Co$_{11}$Si$_5$ (Pm$\bar{3}$m) / DFT (LDA) / cell volume: 161.4 Å³ / number of atoms in the cell: 16
Ga$_4$In$_3$Sb$_3$As$_4$ (R3m) / DFT-PBEsol / cell volume (hexagonal axes, 42 atoms): 1159 Å³ / volume per atom: 27.60 Å³
NiRhAsBi (P3m1) / PET-OMat-S (machine-learned potential) / cell volume: 72.59 Å³ / number of atoms in the cell: 4
VBaNaO$_4$ (P1) / r²SCAN+U / cell volume (56 atoms): 869.1 Å³
Rh$_2$CoSrO$_6$ (P312) / r²SCAN+U / cell volume (Z = 2): 267.8 Å³
HfCu$_2$Ba$_2$Se$_3$S$_2$ (C2/m) / HISS / cell volume (Z = 2): 484.6 Å³
Rb3Cr3SeS5 (Cm) / DFT-r2SCAN / cell volume (24 atoms): 532.2 Å³ / volume per atom: 22.17 Å³
Ta$_2$B (Cmcm) / DFT-r2SCAN / cell volume: 162.8 Å³ / number of formula units Z: 4 / volume per atom: 13.57 Å³
VSmO$_4$ (I4$_1$/amd) / DFT-r2SCAN / cell volume (Z = 4): 337.4 Å³
CuAg$_2$SbSe$_4$ (Fmm2) / PET-OMAD-S (machine-learned potential) / cell volume: 799.7 Å³ / number of atoms in the cell: 32
ordered InP$_{0.5}$As$_{0.5}$ (R3m) / GFN1-xTB (tight binding) / cell volume (hexagonal axes, 12 atoms): 326.9 Å³ / volume per atom: 27.24 Å³
Cu$_2$Th$_3$BaGe$_4$ (R$\bar{3}$m) / DFT-r2SCAN / cell volume (hexagonal axes, Z = 3): 760.8 Å³
Cs$_3$BP$_2$ (C2/c) / DFT-PBEsol / cell volume (24 atoms): 846.8 Å³ / volume per atom: 35.28 Å³
SBrF$_6$B (Pnma) / r²SCAN+D4 / cell volume (36 atoms): 580.7 Å³
Pt$_2$NiY (R$\bar{3}$m) / DFT-r2SCAN / cell volume (hexagonal axes): 611.6 Å³ / number of atoms in the cell: 36
AlScZnO$_4$ (Imma) / r²SCAN+rVV10 / cell volume: 295.6 Å³ / number of formula units Z: 4